Computed values

formula & space group & functional & result \\
\hline
AgInSn2 & P-6m2 & MACE-MPA-0 (machine-learned potential) & unit cell volume 216.5 Å³; number of formula units Z 2 \\
BaHg2 & Imma & SevenNet-l3i5 (machine-learned potential) & unit cell volume (Z = 4) 404.7 Å³; volume per atom 33.73 Å³ \\
Cs2PdH4 & I4/mmm & r2SCAN meta-GGA & cell volume (Z = 2) 347.5 Å³ \\
Ge1 Li1 Tl1 & #186 & PET-MAD-S 1.6 (machine-learned potential) & volume of the conventional unit cell (6 atoms) 133.4 Å³ \\
Al1 B1 N2 & #166 & GGA-PBEsol & cell volume V (hexagonal axes, Z = 3) 81.36 Å³ \\
In1 S3 Y1 & #8 & HSE06+D3(BJ) & volume of the conventional unit cell 243.1 Å³; number of formula units Z 2 \\
hcp Nb & - & GGA-PBE & unit-cell volume 37.19 Å³; number of atoms in the cell 2; volume per atom 18.59 Å³ \\
Co8 Mn1 & #139 & r2SCAN meta-GGA & unit cell volume (18 atoms) 200.2 Å³ \\
alpha-GeSe & #62 & DFT-LDA & unit cell volume (Z = 4) 172.8 Å³ \\
Al1 Ga4 N1 P4 & #1 & r2SCAN meta-GGA & volume of the conventional unit cell (Z = 1) 180.5 Å³ \\
Al1 As1 Ga1 Sb1 & #25 & GGA-PBEsol & unit cell volume 103.3 Å³; number of formula units Z 1 \\
Si2SeS & P21/m & r²SCAN+rVV10 & cell volume V 162.8 Å³; number of atoms in the cell 8 \\
Mo2 O6 Sn1 & #14 & r2SCAN meta-GGA & unit cell volume (18 atoms) 204.7 Å³ \\
Cu1 K1 Nd2 S4 & #63 & r2SCAN meta-GGA & unit cell volume (32 atoms) 790.1 Å³; volume per atom 24.69 Å³ \\
YGaO2Se & P4mm & DFT-LDA & volume of the conventional unit cell (5 atoms) 79.33 Å³ \\
ordered CdTe0.25S0.5Se0.25 & #8 & PET-OMat-S (machine-learned potential) & unit-cell volume (16 atoms) 471.4 Å³; volume per atom 29.46 Å³ \\
Rh1 Si1 Zr1 & #62 & r2SCAN meta-GGA & volume of the conventional unit cell (Z = 4) 192.0 Å³ \\
Al1 Cu1 S5 Zn3 & #1 & r²SCAN+rVV10 & cell volume V (20 atoms) 378.2 Å³; volume per atom 18.91 Å³ \\
ordered IrSnSe0.5S0.5 & #7 & HSE06 hybrid DFT & unit-cell volume 231.8 Å³; number of atoms in the cell 12 \\
Ca2 Fe1 H6 Pd1 & #12 & r2SCAN meta-GGA & unit cell volume 212.6 Å³; number of atoms in the cell 20 \\
Au1 Hf4 Pt3 & #6 & rMS-RPBEl & volume of the conventional unit cell (Z = 1) 149.7 Å³; volume per atom 18.71 Å³ \\
N8 Si3 Zr3 & #146 & GGA-PBE & cell volume (hexagonal axes) 505.2 Å³; number of formula units Z 3 \\
CdHg3Se4 & P-43m & OFR2 & unit cell volume (8 atoms) 231.3 Å³ \\
Mg3 O4 Sn1 & #221 & GGA-PBE & volume of the unit cell 95.99 Å³; number of atoms in the cell 8; volume per atom 12.00 Å³ \\
O1 V2 Zn4 & #164 & r2SCAN meta-GGA & conventional cell volume 89.95 Å³; number of atoms in the cell 7 \\
Rh1 Ta1 & #62 & GGA-PBEsol & unit-cell volume (16 atoms) 248.7 Å³; volume per atom 15.55 Å³ \\
Cu1 Pd1 Zn1 & #99 & r2SCAN meta-GGA & cell volume (6 atoms) 78.84 Å³; volume per atom 13.14 Å³ \\
ordered PbZr0.5Ti0.5O3 & #123 & GGA-PBEsol & unit cell volume 131.4 Å³; number of atoms in the cell 10 \\
LaCoO3 & C2/c & HSE06 hybrid DFT & unit-cell volume (20 atoms) 226.4 Å³ \\
Cs2KCuF6 & Fm-3m & HSE06 hybrid DFT & unit-cell volume (Z = 4) 735.4 Å³ \\
ordered Hg0.2Zn0.8S0.8Te0.2 & #44 & HSE06 hybrid DFT & volume of the conventional unit cell 453.0 Å³; number of atoms in the cell 20; volume per atom 22.65 Å³ \\
Al1 B1 Ca1 O4 & #82 & GGA-PBE & cell volume V (Z = 2) 167.3 Å³ \\